Calculations on K4ZnGa12P10 (space group I-43m, #217) with DFT (r2SCAN) yield a unit cell volume of 1111 Å³, a number of atoms in the cell of 54 and a volume per atom of 20.58 Å³.
Calculations on LiTlSnSb2 (space group P-4m2, #115) with DFT (PBE) yield a unit cell volume of 178.4 Å³, a number of formula units Z of 1 and a volume per atom of 35.68 Å³.
With DFT (r2SCAN), we obtain for Y4Rh3Pd (space group P4/mmm, #123) a unit cell volume (8 atoms) of 162.3 Å³ and a volume per atom of 20.29 Å³.
With DFT (LDA), we obtain for rock-salt yttrium nitride (space group Fm-3m, #225) a unit cell volume (Z = 4) of 111.7 Å³.
With r2SCAN+U, we obtain for SrCoF4 (space group P21, #4) a unit cell volume (Z = 2) of 165.6 Å³.
Calculations on cubic double perovskite strontium chromium rhenium oxide with DFT (PBEsol) (remark: doubtful) yield a unit cell volume of 468.3 Å³ and a number of formula units Z of 4.
Calculations on Ti3Fe3AsP2 (space group P-62m, #189) with mBEEF yield a unit cell volume (9 atoms) of 110.5 Å³.
With DFT (PBEsol), we obtain for Hf2V2Si3Ge (space group Pm, #6) a unit cell volume (8 atoms) of 122.3 Å³.
Calculations on LaLu2Zn (space group P4mm, #99) with DFT (r2SCAN) yield a unit cell volume (Z = 1) of 110.3 Å³.
With r2SCAN+rVV10, we obtain for PtSc2S4 (space group P-1, #2) a unit cell volume of 1562 Å³ and a number of formula units Z of 11.
Calculations on TiNbH4 (space group R-3m) with DFT (PBEsol) yield a unit cell volume (hexagonal axes, 18 atoms) of 132.2 Å³ and a volume per atom of 7.344 Å³.
With DFT (r2SCAN), we obtain for Ba3TiO5 (space group I4/mcm) a unit cell volume (36 atoms) of 635.8 Å³.
Calculations on Cu2HgTiS4 (space group I-42m, #121) with DFT (PBEsol) yield a unit cell volume (Z = 2) of 314.4 Å³ and a volume per atom of 19.65 Å³.
Calculations on Ta2Mn (space group I4/mmm) with r2SCAN+rVV10 yield a unit cell volume (Z = 2) of 92.20 Å³ and a volume per atom of 15.37 Å³.
Calculations on ZrCuIn (space group P63mc, #186) with r2SCAN+SOC yield a unit cell volume of 114.0 Å³ and a number of atoms in the cell of 6.
Calculations on LiSc4AgZn2 (space group C2/m, #12) with DFT (PBEsol) yield a unit cell volume of 300.3 Å³ and a number of atoms in the cell of 16.
With DFT (r2SCAN), we obtain for chalcopyrite BeGeAs2 a unit cell volume (Z = 4) of 317.0 Å³ and a volume per atom of 19.81 Å³.
With PET-MAD-S 1.6+D3(BJ) (machine-learned potential), we obtain for In4Se3S3 (space group Cm, #8) a unit cell volume (20 atoms) of 485.9 Å³.
Calculations on LaAg2Zn (space group R-3m, #166) with DFT (PBEsol) yield a unit cell volume (hexagonal axes) of 261.5 Å³ and a number of atoms in the cell of 12.
Calculations on silver tantalate (space group C2/m, #12) with PET-OMAD-S+D3(BJ) (machine-learned potential) yield a unit cell volume of 252.8 Å³ and a number of atoms in the cell of 20.
With DFT (r2SCAN), we obtain for Ni3RuAl4 (space group P4/mmm, #123) a unit cell volume (8 atoms) of 97.52 Å³.
Calculations on Sr2CaBi2 (space group Cmc21) with DFT (r2SCAN) (remark: doubtful: it relaxed to a cell whose proportions differ from the given one's by over 8%) yield a unit cell volume of 790.4 Å³, a number of atoms in the cell of 20 and a volume per atom of 39.52 Å³.
With PET-OMat-S (machine-learned potential), we obtain for Zr5TiPd10 (space group I4mm) a unit cell volume of 560.2 Å³ and a number of formula units Z of 2.
Calculations on NaTlO (space group R-3m, #166) with hybrid DFT (HSE06) yield a unit cell volume (hexagonal axes) of 347.8 Å³ and a number of atoms in the cell of 18.
Calculations on TaRuCu4 (space group F-43m) with HISS yield a unit cell volume of 301.6 Å³ and a number of atoms in the cell of 24.
With r2SCAN+rVV10, we obtain for diselenium dibromide (space group Aea2, #41) a unit cell volume of 511.8 Å³ and a number of atoms in the cell of 16.
Calculations on CaZrRhAl (space group F-43m, #216) with hybrid DFT (HSE06) yield a unit cell volume (Z = 4) of 291.6 Å³ and a volume per atom of 18.23 Å³.
With MACE-MPA-0 (machine-learned potential), we obtain for Mn5Ga2C3 (space group R-3m, #166) a unit cell volume (hexagonal axes) of 311.0 Å³, a number of atoms in the cell of 30 and a volume per atom of 10.37 Å³.
Calculations on Ru3CuCo3 (space group R3m, #160) with DFT (r2SCAN) (remark: doubtful) yield a unit cell volume (hexagonal axes, Z = 3) of 261.8 Å³.
Calculations on TiNiSb (space group F-43m) with AM05 yield a unit cell volume (Z = 4) of 203.2 Å³.
With r2SCAN+SOC, we obtain for RuMo3N4 (space group P-6m2, #187) a unit cell volume (Z = 1) of 80.63 Å³.
Calculations on YSc2N (space group R-3m, #166) with SevenNet-0 (machine-learned potential) yield a unit cell volume (hexagonal axes, 12 atoms) of 234.0 Å³.